Q: What does DFT (r2SCAN) give for monoclinic Ba2GaAl2 (C2/m)?
A: The Ba 5p orbital occupancy per atom is 6.0, the occupied Ba 5p band center relative to the Fermi level is -13.88 eV, the Ga 4s orbital occupancy per atom is 1.2, the occupied Ga 4s band center relative to the Fermi level is -6.24 eV, the Ga 4p orbital occupancy per atom is 2.8 and the occupied Ga 4p band center relative to the Fermi level is -1.81 eV.

Q: What does DFT (r2SCAN) give for tetragonal PdSn4 (P4/nbm)?
A: The Pd 4d orbital occupancy per atom is 9.3, the occupied Pd 4d band center relative to the Fermi level is -3.79 eV, the Sn 5s orbital occupancy per atom is 1.6, the occupied Sn 5s band center relative to the Fermi level is -6.91 eV, the Sn 5p orbital occupancy per atom is 2.4 and the occupied Sn 5p band center relative to the Fermi level is -3.42 eV.

Task: estimate the r²SCAN+rVV10 result for KBa4Sb3O (I4/mcm).
Answer: Sb 5p orbital occupancy per atom 4.5, VBM-referenced center of mass of the occupied Sb 5p partial DOS -1.04 eV, O 2p orbital occupancy per atom 5.3 and VBM-referenced center of mass of the occupied O 2p partial DOS -2.66 eV

Q: What does DFT (r2SCAN) give for tetragonal Ba2Bi2O5 (P4/mmm)?
A: The Ba 5p orbital occupancy per atom is 5.9, the occupied Ba 5p band center relative to the Fermi level is -13.62 eV, the Bi 6s orbital occupancy per atom is 1.6, the occupied Bi 6s band center relative to the Fermi level is -9.76 eV, the Bi 6p orbital occupancy per atom is 1.5 and the occupied Bi 6p band center relative to the Fermi level is -5.23 eV.

Q: What does DFT (r2SCAN) give for orthorhombic AuZnIn2 (Amm2)?
A: The Au 5d orbital occupancy per atom is 9.6, the occupied Au 5d band center relative to the Fermi level is -5.22 eV, the Zn 3d orbital occupancy per atom is 10, the occupied Zn 3d band center relative to the Fermi level is -7.85 eV, the In 5s orbital occupancy per atom is 1.4 and the occupied In 5s band center relative to the Fermi level is -5.13 eV.

Q: What does DFT (r2SCAN) give for orthorhombic LaPdSn3 (Cmmm)?
A: The Sn 5s orbital occupancy per atom is 1.4, the occupied Sn 5s band center relative to the Fermi level is -7.69 eV, the Sn 5p orbital occupancy per atom is 2.6 and the occupied Sn 5p band center relative to the Fermi level is -2.96 eV.

Task: estimate the r²SCAN+rVV10 result for LiPtI4 (P21/c).
Answer: Pt 5d orbital occupancy per atom 8.7, VBM-referenced center of mass of the occupied Pt 5d partial DOS -3.38 eV, I 5p orbital occupancy per atom 5.2 and VBM-referenced center of mass of the occupied I 5p partial DOS -2.56 eV

Task: estimate the r²SCAN+rVV10 result for hexagonal Rb5CuP2 (P63/mmc).
Answer: Rb 4p orbital occupancy per atom 6.0, VBM-referenced center of mass of the occupied Rb 4p partial DOS -12.61 eV, Cu 3d orbital occupancy per atom 9.8, VBM-referenced center of mass of the occupied Cu 3d partial DOS -2.23 eV, P 3p orbital occupancy per atom 4.7 and VBM-referenced center of mass of the occupied P 3p partial DOS -1.19 eV

Task: estimate the r²SCAN+U result for post-perovskite iron(III) oxide.
Answer: Fe 3d orbital occupancy per atom 5.7, VBM-referenced center of mass of the occupied Fe 3d partial DOS -6.03 eV, O 2p orbital occupancy per atom 5.2 and VBM-referenced center of mass of the occupied O 2p partial DOS -3.26 eV

Task: estimate the DFT (r2SCAN) result for tetragonal TiFe12 (I4/mmm).
Answer: Ti 3d orbital occupancy per atom 2.8, occupied Ti 3d band center relative to the Fermi level -1.89 eV, Fe 3d orbital occupancy per atom 6.8 and occupied Fe 3d band center relative to the Fermi level -2.56 eV

Q: What does DFT (r2SCAN) give for trigonal KCuHgF6 (P312)?
A: The F 2p orbital occupancy per atom is 5.7 and the VBM-referenced center of mass of the occupied F 2p partial DOS is -2.18 eV.

Q: What does r²SCAN+rVV10 give for TlNbOBr4 (C2)?
A: The Tl 6s orbital occupancy per atom is 1.9, the VBM-referenced center of mass of the occupied Tl 6s partial DOS is -3.54 eV, the Tl 6p orbital occupancy per atom is 0.6, the VBM-referenced center of mass of the occupied Tl 6p partial DOS is -2.51 eV, the Nb 4d orbital occupancy per atom is 3.0 and the VBM-referenced center of mass of the occupied Nb 4d partial DOS is -3.71 eV.

Q: What does DFT (r2SCAN) give for hexagonal lithium phosphide?
A: The P 3p orbital occupancy per atom is 4.9 and the VBM-referenced center of mass of the occupied P 3p partial DOS is -1.62 eV.

Q: What does DFT (r2SCAN) give for Cu3MnGa2Se6 (Fdd2)?
A: The Cu 3d orbital occupancy per atom is 9.7, the occupied Cu 3d band center relative to the Fermi level is -1.93 eV, the Mn 3d orbital occupancy per atom is 5.3, the occupied Mn 3d band center relative to the Fermi level is -3.09 eV, the Ga 4s orbital occupancy per atom is 1.1 and the occupied Ga 4s band center relative to the Fermi level is -7.66 eV.

Q: What does DFT (r2SCAN) give for cubic La3Rh4Ga4 (I-43m)?
A: The Ga 4s orbital occupancy per atom is 1.2, the occupied Ga 4s band center relative to the Fermi level is -6.56 eV, the Ga 4p orbital occupancy per atom is 2.0 and the occupied Ga 4p band center relative to the Fermi level is -2.46 eV.

Q: What does DFT (r2SCAN) give for TlCuHfSe3 (Cmcm)?
A: The Tl 6s orbital occupancy per atom is 1.9, the VBM-referenced center of mass of the occupied Tl 6s partial DOS is -5.21 eV, the Tl 6p orbital occupancy per atom is 0.9, the Cu 3d orbital occupancy per atom is 9.7, the VBM-referenced center of mass of the occupied Cu 3d partial DOS is -2.51 eV and the Hf 5d orbital occupancy per atom is 2.7.

Task: estimate the DFT (r2SCAN) result for cubic RuRh3 (Pm-3m).
Answer: Ru 4d orbital occupancy per atom 7.1, occupied Ru 4d band center relative to the Fermi level -2.93 eV, Rh 4d orbital occupancy per atom 8.1 and occupied Rh 4d band center relative to the Fermi level -3.30 eV

Task: estimate the r²SCAN+rVV10 result for monoclinic Hg3GeTe2F6 (C2/m).
Answer: Hg 5d orbital occupancy per atom 9.9, VBM-referenced center of mass of the occupied Hg 5d partial DOS -5.54 eV, Ge 4s orbital occupancy per atom 0.5, VBM-referenced center of mass of the occupied Ge 4s partial DOS -7.90 eV, Ge 4p orbital occupancy per atom 0.7 and VBM-referenced center of mass of the occupied Ge 4p partial DOS -5.00 eV

Q: What does DFT (r2SCAN) give for tetragonal Sc6CoRu (I4/mmm)?
A: The Sc 3d orbital occupancy per atom is 1.8, the occupied Sc 3d band center relative to the Fermi level is -1.27 eV, the Co 3d orbital occupancy per atom is 7.9, the occupied Co 3d band center relative to the Fermi level is -1.90 eV, the Ru 4d orbital occupancy per atom is 7.6 and the occupied Ru 4d band center relative to the Fermi level is -2.20 eV.

Q: What does r²SCAN+rVV10 give for monoclinic Rb2Cd2Po2S (C2/m)?
A: The Rb 4p orbital occupancy per atom is 6.0, the VBM-referenced center of mass of the occupied Rb 4p partial DOS is -10.79 eV, the Cd 4d orbital occupancy per atom is 10, the VBM-referenced center of mass of the occupied Cd 4d partial DOS is -8.23 eV, the Po 6p orbital occupancy per atom is 5.1 and the VBM-referenced center of mass of the occupied Po 6p partial DOS is -1.43 eV.

Q: What does DFT (r2SCAN) give for tetragonal CoZn (P4/mmm)?
A: The Co 3d orbital occupancy per atom is 7.9, the occupied Co 3d band center relative to the Fermi level is -2.73 eV, the Zn 3d orbital occupancy per atom is 10 and the occupied Zn 3d band center relative to the Fermi level is -7.80 eV.

Task: estimate the DFT (r2SCAN) result for tetragonal SrYPt4Si4 (P4mm).
Answer: Y 4d orbital occupancy per atom 2.1, occupied Y 4d band center relative to the Fermi level -2.94 eV, Pt 5d orbital occupancy per atom 9.0, occupied Pt 5d band center relative to the Fermi level -4.41 eV, Si 3p orbital occupancy per atom 2.9 and occupied Si 3p band center relative to the Fermi level -4.11 eV

Task: estimate the DFT (r2SCAN) result for orthorhombic Ce2PaO6 (Immm).
Answer: Ce 5d orbital occupancy per atom 1.2, occupied Ce 5d band center relative to the Fermi level -5.09 eV, Ce 4f orbital occupancy per atom 1.0, occupied Ce 4f band center relative to the Fermi level -1.86 eV, Pa 6d orbital occupancy per atom 1.5 and occupied Pa 6d band center relative to the Fermi level -5.60 eV

Q: What does DFT (r2SCAN) give for monoclinic Li4CrTi3S8 (Cm)?
A: The Cr 3d orbital occupancy per atom is 4.7, the VBM-referenced center of mass of the occupied Cr 3d partial DOS is -3.41 eV, the Ti 3d orbital occupancy per atom is 2.7, the VBM-referenced center of mass of the occupied Ti 3d partial DOS is -2.91 eV, the S 3p orbital occupancy per atom is 4.9 and the VBM-referenced center of mass of the occupied S 3p partial DOS is -3.90 eV.